compound	symmetry	system	method	surface energy σ [J/m2]
CuSe<sub>2</sub>(001) slab	Pa-3	12.1 Å thick	GGA-PBEsol	0.3
WPt(001) slab	Pmma	5.0 Å thick	EAM (force field)	1.9